DFT results

Within r2SCAN, tetragonal BaLaThSc2Si2S [P4/nmm] is found to have a conventional cell volume of 431.7 Å³, a number of formula units Z of 2 and a volume per atom of 26.98 Å³.
hexagonal TiCoSi [P-62m] was studied in PBE, where its unit cell volume equals 116.7 Å³ and its number of formula units Z equals 3.
Within r²SCAN+rVV10, K2CuBr4 [P4/mmm] is found to have a unit cell volume (7 atoms) of 229.4 Å³.
orthorhombic Re3B [Cmcm] was studied in PET-MAD-S 1.6 (machine-learned potential), where its volume of the conventional unit cell equals 198.5 Å³, its number of formula units Z equals 4 and its volume per atom equals 12.41 Å³.
Au [Fm-3m] was studied in EAM (force field), where its volume of the conventional unit cell equals 67.92 Å³ and its number of atoms in the cell equals 4.
orthorhombic Sc2Ag4Zn5 [Fmmm] was studied in r2SCAN, where its unit cell volume (Z = 4) equals 793.8 Å³.
Within PBEsol, tetragonal TaCo2Al5 [I4/mmm] is found to have a volume of the conventional unit cell of 215.4 Å³ and a number of formula units Z of 2.
orthorhombic ZrTaNb2N4 [Pmm2] was studied in r2SCAN, where its conventional cell volume equals 87.71 Å³ and its number of atoms in the cell equals 8.
Cs6Bi4O9 [P-1] was studied in r2SCAN, where its unit cell volume (38 atoms) equals 975.8 Å³.
Within PET-OMat-S (machine-learned potential), monoclinic Sc2In3BN6 [Cm] is found to have a volume of the unit cell (24 atoms) of 328.2 Å³.
Within r2SCAN, tetragonal ThZnPN [P4/nmm] is found to have a cell volume (8 atoms) of 144.3 Å³.
Within r2SCAN, hexagonal CaI2 (calcium iodide) [P-62m] is found to have a volume of the conventional unit cell (9 atoms) of 316.9 Å³.
tetragonal ordered AlP0.2As0.8 [I-4m2] was studied in PET-OMAD-S (machine-learned potential), where its volume of the unit cell equals 447.5 Å³ and its number of atoms in the cell equals 20.
trigonal Cu2AuIn2 [P3m1] was studied in PET-OMat-S (machine-learned potential), where its volume of the conventional unit cell (Z = 1) equals 92.74 Å³ and its volume per atom equals 18.55 Å³.
Within r²SCAN+D3(BJ)-ATM, tetragonal CaLaYAg [P4mm] is found to have a unit-cell volume (4 atoms) of 123.4 Å³.
Ca2BiO4 [Pbam] was studied in r²SCAN+rVV10, where its volume of the unit cell equals 198.0 Å³ and its number of formula units Z equals 2.